DFT results

compound & symmetry & case & functional & remark & result \\
\hline
Cs2CaMnF6 & Fm-3m & neutral Ca-on-Cs antisite, 30-atom cell, from the pure elements & DFT-HSE06 & doubtful: it includes the strain energy of another functional's geometry & formation energy 1.32 eV \\
monoclinic Ag₈In₂Sn & C2/m, no. 12 & - & DFT-r2SCAN & - & unscreened plasma energy of free electrons 7.00 eV; least unscreened plasma energy over polarisations 6.71 eV; lowest plasmon 8.84 eV; plasmonic quality −ε1/ε2 at 633 nm 1.1; sunlight absorbed by an opaque piece 21 %; daylight through a 10 nm film 26 % \\
orthorhombic NiMnVS₄ & Imma, no. 74 & - & DFT-r2SCAN & - & bulk modulus 81 GPa \\
orthorhombic ScPdGa₄ & Cmcm, no. 63 & - & DFT-r2SCAN & - & quadrupole coupling size (Pd) 48.1 MHz; highest NQR line (Pd) 13.9 MHz \\
Y6ZnSe3S2 & C2/m & - & DFT-r2SCAN & - & electrons per atom (filled shells, Y 4d) 2.2; electrons per atom (filled shells, Zn 3d) 9.9; band centre from the Fermi level (filled shells, Zn 3d) -7.29 eV; electrons per atom (filled shells, Se 4p) 4.6; band centre from the Fermi level (filled shells, Se 4p) -4.86 eV; electrons per atom (filled shells, S 3p) 4.7 \\
monoclinic RbHgCl₂F & P2₁/m, no. 11 & - & r²SCAN+rVV10 & - & energy above hull 15 meV/atom; cohesive energy 2.73 eV/atom; density 5.05 g/cm³; formation energy with spin-orbit coupling -1.710 eV/atom \\
orthorhombic Cu₃I₂Cl & Imm2, no. 44 & - & r²SCAN+rVV10 & - & volume 23.9 Å³ per atom \\
Er5Tl3 & I4/mcm & - & DFT-r2SCAN & - & unscreened plasma energy of free electrons 1.39 eV; least unscreened plasma energy over polarisations 1.30 eV; lowest plasmon 11.60 eV; plasmonic quality −ε1/ε2 at 633 nm 0.38; sunlight absorbed by an opaque piece 46 %; daylight through a 10 nm film 43 % \\